First-principles data

## BiSc3(BO3)4 [C2/c]
r2SCAN results
unit cell volume (Z = 4): 879.2 Å³

## Ge(SeO3)2 [P21/c]
r²SCANh results
unit cell volume: 253.3 Å³
number of atoms in the cell: 18

## ThTaN3 [Pnma]
r2SCAN results
unit cell volume: 262.0 Å³
number of formula units Z: 4

## SnSi2O6 [C2/c]
rigid-ion Morse (force field) results
conventional cell volume (Z = 4): 440.1 Å³

## YCu4Au [F-43m]
r2SCAN results
cell volume (Z = 4): 353.0 Å³

## BaMgGe [P4/nmm]
r²SCAN+rVV10 results
unit cell volume (Z = 2): 169.9 Å³

## NiCu8 [I4/mmm]
HSE03 results
volume of the unit cell: 212.0 Å³
number of atoms in the cell: 18

## Na2ZnGe2S6 [Cc]
r2SCAN results
cell volume (44 atoms): 1026 Å³

## ScGe [Cmcm]
PBEsol results
unit cell volume (Z = 4): 148.7 Å³

## ScSbO4 [Cmmm]
r2SCAN results
conventional cell volume (Z = 2): 142.3 Å³

## VIrGa [P-62m]
PBEsol results
cell volume: 124.0 Å³
number of atoms in the cell: 9

## ordered Al0.25Ga0.75Y [P4/mmm]
PET-OMat-S (machine-learned potential) results
unit-cell volume: 183.8 Å³
number of atoms in the cell: 8
volume per atom: 22.97 Å³